First-principles data

With r2SCAN, we obtain for As1 Pd2 Te1 (P-6m2, no. 187) a unit cell volume of 78.61 Å³ and a number of atoms in the cell of 4.
With LDA, we obtain for Bi1 Ge1 Sb1 Te4 (R3m, no. 160) a unit cell volume (hexagonal axes) of 641.3 Å³ and a number of atoms in the cell of 21.
Calculations on Zr4IrCu3 (R-3m) with r2SCAN yield a conventional cell volume (hexagonal axes) of 418.8 Å³, a number of atoms in the cell of 24 and a volume per atom of 17.45 Å³.
With MACE-MPA-0 (machine-learned potential), we obtain for Sc4YN5 (R-3m) a cell volume V (hexagonal axes, 30 atoms) of 365.6 Å³ and a volume per atom of 12.19 Å³.
Calculations on Ga3 Rh1 (Pm-3m, no. 221) with PBEsol yield a unit cell volume of 58.50 Å³ and a number of formula units Z of 1.
Calculations on Ni3Ti-type ZrPd3 with HSEsol yield a volume of the unit cell of 247.5 Å³ and a number of atoms in the cell of 16.
With r2SCAN, we obtain for Cu3PS4 (P-43m) a volume of the unit cell of 137.0 Å³, a number of formula units Z of 1 and a volume per atom of 17.13 Å³.
Calculations on Cd1 Mg1 O6 Sn2 (Pm, no. 6) with AM05 yield a volume of the unit cell of 142.8 Å³, a number of formula units Z of 1 and a volume per atom of 14.28 Å³.